We ran DFT (PBEsol) on thortveitite-type In2Ge2O7 (C2/m) and found that its lowest zone-centre optic mode frequency (negative when imaginary) is -65.84 cm^-1, its direction-averaged optical dielectric constant is 3.996 and its orientationally averaged refractive index in the long-wavelength limit is 1.999. Experiment gives unstrained FeSi (P213) a thermal conductivity of 10.1 W/(m K) (293 K). When naquite (FeSi) (biaxially strained by +1% in the (001) plane) is calculated with DFT (r2SCAN), the lowest zone-centre optic mode frequency (negative when imaginary) is 225.2 cm^-1, the lattice thermal conductivity (κxx + κyy + κzz)/3 at 300 K is 24.82 W/m-K and the average lattice thermal conductivity of the isotopically pure crystal at 300 K is 25.48 W/m-K. When NbRh2Hg (I4/mmm) is calculated with HSE12, the lowest zone-centre optic mode frequency (negative when imaginary) is 99.20 cm^-1. When VNbMoP3 (R3) (-1.6% biaxial strain in the (0001) plane) is calculated with hybrid DFT (HSE06), the lowest zone-centre optic mode frequency (negative when imaginary) is 217.2 cm^-1. When HfZr2C2 (Immm) is calculated with SevenNet-0 (machine-learned potential), the lowest zone-centre optic mode frequency (negative when imaginary) is 119.0 cm^-1. We ran vdW-DF-cx on MgAuZn2 (P4/mmm) and found that its lowest zone-centre optic mode frequency (negative when imaginary) is 109.4 cm^-1. When Mn2As (P4/nmm) is calculated with PET-OMat-S (machine-learned potential), the lowest zone-centre optic mode frequency (negative when imaginary) is 63.33 cm^-1. When GaGeTe (C2/m) (+2.25% uniaxial deformation along [100]) is calculated with BEEF-vdW (remark: doubtful: differences from other cells or methods may come from unequal k-meshes, smearings or other settings), the lowest zone-centre optic mode frequency (negative when imaginary) is 33.62 cm^-1. When RbTlCuAuI4 (C2) (-0.5% uniaxial deformation along [100]) is calculated with hybrid DFT (HSE06), the lowest zone-centre optic mode frequency (negative when imaginary) is 19.06 cm^-1. When In2Ga2SSe3 (Pm) (biaxially strained by -2% in the (001) plane) is calculated with r2SCAN+D3(BJ), the lowest zone-centre optic mode frequency (negative when imaginary) is 48.71 cm^-1. We ran DFT (PBEsol) on CoSi (Immm) (under +2.25% shear between [010] and [001]) and found that its lowest zone-centre optic mode frequency (negative when imaginary) is 173.4 cm^-1. We ran PET-OMat-S (machine-learned potential) on CaHfIrAl (F-43m) and found that its lowest zone-centre optic mode frequency (negative when imaginary) is 114.0 cm^-1. When Ga3P2As (I-4m2) is calculated with DFT (PBEsol), the lowest zone-centre optic mode frequency (negative when imaginary) is 79.08 cm^-1. When HfW3C2N2 (R-3m) is calculated with PET-OMat-S (machine-learned potential), the lowest zone-centre optic mode frequency (negative when imaginary) is -109.5 cm^-1. Experiment gives unstrained CaMoO4 (I41/a) a refractive index of 1.97. We ran DFT (r2SCAN) on scheelite-type CaMoO4 (+3% (110) biaxial strain, out-of-plane dimension fixed) and found that its lowest zone-centre optic mode frequency (negative when imaginary) is 109.3 cm^-1, its direction-averaged optical dielectric constant is 3.587 and its orientationally averaged refractive index in the long-wavelength limit is 1.894. In the lab, CaSnO3 (Pnma) shows a thermal conductivity of 0.03 W/(cm K), or 3 W/(m K) (337.4 K, specimen density 5.08 g/cm3, 0.57% water absorption, second run), a thermal conductivity of 0.0333 W/(cm K) (338.6 K, specimen density 5.08 g/cm3, 0.57% water absorption) and a thermal conductivity of 0.0327 W/(cm K) (ceramic, 318.7 K, sample density 5.08 g/cm3, water absorption 0.57%, longitudinal heat flow). We ran PET-OMAD-S (machine-learned potential) on ilmenite-type CaSnO3 and found that its lowest zone-centre optic mode frequency (negative when imaginary) is 149.7 cm^-1, its lattice thermal conductivity (κxx + κyy + κzz)/3 at 300 K is 10.52 W/m-K, its lattice thermal conductivity perpendicular to the c axis at 300 K is 11.43 W/m-K, its lattice thermal conductivity parallel to c (300 K) is 8.690 W/m-K and its average lattice thermal conductivity of the isotopically pure crystal at 300 K is 10.68 W/m-K. When FeGa2Te4 (P-42m) (-2.4% uniaxial deformation along [001]) is calculated with DFT (PBEsol) (remark: not the ground state), the lowest zone-centre optic mode frequency (negative when imaginary) is 51.08 cm^-1. We ran PET-OMat-S (machine-learned potential) on Y2Pt2Ag (Immm) and found that its lowest zone-centre optic mode frequency (negative when imaginary) is 69.53 cm^-1. We ran DFT (PBEsol) on Rh3As2 (P-3m1) and found that its lowest zone-centre optic mode frequency (negative when imaginary) is 88.45 cm^-1. When CsLi5Bi2 (P3m1) is calculated with PET-MAD-S 1.6 (machine-learned potential), the lowest zone-centre optic mode frequency (negative when imaginary) is 25.28 cm^-1. When MgYAlPb2 (P3m1) is calculated with N12, the lowest zone-centre optic mode frequency (negative when imaginary) is 57.05 cm^-1. When unstrained KNbO3 (Amm2) is measured, the electronic permittivity is 4.5 (single crystal, at 1060 nm, square of refractive index at 1.06 um) and the refractive index is 2.2912 (single crystal, at 600 nm). We ran r2SCAN+D3(BJ)-ATM on orthorhombic KNbO3 (biaxially strained by -0.8% in the (010) plane) and found that its lowest zone-centre optic mode frequency (negative when imaginary) is 110.9 cm^-1, its direction-averaged optical dielectric constant is 4.966 and its orientationally averaged refractive index in the long-wavelength limit is 2.228. We ran PET-OMat-S (machine-learned potential) on Pb2CdS3 (P-3m1) and found that its lowest zone-centre optic mode frequency (negative when imaginary) is 43.21 cm^-1. When In2O3 (C2/m) (+3% uniaxial strain along [100]) is calculated with DFT (r2SCAN), the lowest zone-centre optic mode frequency (negative when imaginary) is 50.89 cm^-1. We ran SevenNet-0 (machine-learned potential) on Ge3Si3C2 (Pmm2) (at 3 GPa) (remark: doubtful: it relaxed to a cell whose proportions differ from the given one's by over 8%) and found that its lowest zone-centre optic mode frequency (negative when imaginary) is 84.63 cm^-1. When PdSeO4 (C2/c) is calculated with DFT (PBEsol), the lowest zone-centre optic mode frequency (negative when imaginary) is 94.66 cm^-1, the direction-averaged optical dielectric constant is 4.684 and the orientationally averaged refractive index in the long-wavelength limit is 2.164. We ran DFT (r2SCAN) on V3Zn6Al2Ga (C2/m) (at 4 GPa) and found that its lowest zone-centre optic mode frequency (negative when imaginary) is 127.5 cm^-1. We ran HISS on Li2BeSiTe4 (I-4) and found that its lowest zone-centre optic mode frequency (negative when imaginary) is 57.36 cm^-1. When GeSe (Cmcm) is calculated with rVV10, the lowest zone-centre optic mode frequency (negative when imaginary) is 31.94 cm^-1. When Cs2PdH6 (Fm-3m) is calculated with MACE-MPA-0 (machine-learned potential), the lowest zone-centre optic mode frequency (negative when imaginary) is 57.59 cm^-1. When TiNiSi4 (R-3m) is calculated with DFT (PBEsol), the lowest zone-centre optic mode frequency (negative when imaginary) is 157.1 cm^-1. When W5Au (Cmmm) is calculated with DFT (r2SCAN), the lowest zone-centre optic mode frequency (negative when imaginary) is 27.62 cm^-1.